Simulation summary

[r2SCAN+rVV10] CoSn2(100) (I4/mcm)/SbI3(0001) (R-3) interface: shortest distance across the interface = 3.34 angstrom, dipole potential step across the interface = 0.05 eV
[DFT-r2SCAN] Sr3Zn2Ga4 in P-6m2: Re(ε) at 633 nm = 0.14, ε″(633 nm) = 18
[optB88-vdW] TiZnCu2S4 in #82: mean atomic volume = 19 Å3/atom
[DFT-HSE06] Sn2UNa3Se6 in #12: theoretical band-gap energy = 1.2 eV
[r2SCAN+rVV10] Cs3Ac3ThSe8 in R-3m: E_form = -2.1 eV/atom
[DFT-HSE06] PtZrHfTe6 in #156: theoretical band-gap energy = 0.0 eV
[DFT-r2SCAN] Al2Fe8Si in #12: EFG tensor eigenvalue V_zz for Al = 0.51 ×10²¹ V/m², Al quadrupolar asymmetry parameter η_Q = 0.72, magnitude of C_Q(Al) = 1.79 MHz, highest Al NQR frequency = 0.497 MHz, EFG tensor eigenvalue V_zz for Si = 1.10 ×10²¹ V/m², Si quadrupolar asymmetry parameter η_Q = 0.50
[DFT-r2SCAN] TiRhCuZn in I-4m2: magnitude of C_Q(Zn) = 0.483 MHz, highest Zn NQR frequency = 0.145 MHz